{"compound": "NaNbO3", "space_group": "R3c", "system": "(01-15) surface", "method": "r2SCAN meta-GGA", "surface formation energy [J/m2]": 1.03}
{"compound": "CaCu₂Sn₂(100) slab", "space_group": "No. 12", "system": "terminated by a half layer of Ca, with Sn beneath", "method": "r2SCAN meta-GGA", "surface formation energy [J/m2]": 0.79}
{"compound": "CoFe₇Hf₄(10-11) slab", "space_group": "No. 189", "method": "r2SCAN meta-GGA", "surface formation energy [J/m2]": 2.67}
{"compound": "Ge₂NiTb(131) slab", "space_group": "No. 63", "system": "no spin", "method": "r2SCAN meta-GGA", "surface formation energy [J/m2]": 1.10}
{"compound": "Co₂Rh(101) slab", "space_group": "No. 129", "system": "10.0 Å film", "method": "DFT-LDA", "remark": "doubtful: it includes the strain energy of another functional's geometry", "surface formation energy [J/m2]": 3.11}
{"compound": "HgZn4STe4", "space_group": "R3m", "system": "(11-20) surface, 4.3 Å film", "method": "HSE06 hybrid DFT", "surface formation energy [J/m2]": 0.13}
{"compound": "RuSSe(201) slab", "space_group": "No. 198", "method": "r2SCAN meta-GGA", "surface formation energy [J/m2]": 1.43}
{"compound": "Sr2Ca2P2O", "space_group": "I4/mmm", "system": "(110) surface", "method": "r²SCAN+rVV10", "surface formation energy [J/m2]": 0.91}
{"compound": "Sb2Br5Cl", "space_group": "P1", "system": "(101) surface", "method": "r²SCAN+rVV10", "surface formation energy [J/m2]": 0.14}
{"compound": "AgAuTe(001) slab", "space_group": "No. 12", "system": "22.2 Å film", "method": "SCAN+rVV10", "remark": "doubtful: it includes the strain energy of another functional's geometry", "surface formation energy [J/m2]": 0.46}
{"compound": "CoNiAs", "space_group": "F-43m", "system": "(110) surface, 9.5 Å film", "method": "DFT (PBEsol)", "surface formation energy [J/m2]": 1.57}
{"compound": "double perovskite MnNiO₆Tb₂(11-3) slab", "method": "r²SCAN+U", "surface formation energy [J/m2]": 1.58}
{"compound": "BaCs₂SnTe₄(101) slab", "space_group": "No. 121", "method": "r²SCAN+rVV10", "surface formation energy [J/m2]": 0.37}
{"compound": "La₅Pb₃Ru(10-10) slab", "space_group": "No. 193", "system": "Pb-terminated, with La beneath", "method": "r2SCAN meta-GGA", "surface formation energy [J/m2]": 0.86}
{"compound": "BGaS₂(11-24) slab", "space_group": "No. 186", "method": "r²SCAN+rVV10", "surface formation energy [J/m2]": 0.60}
{"compound": "Ga₂MgN₄Si(101) slab", "space_group": "No. 121", "system": "terminated by a half layer of Mg, with N beneath", "method": "r2SCAN meta-GGA", "surface formation energy [J/m2]": 2.64}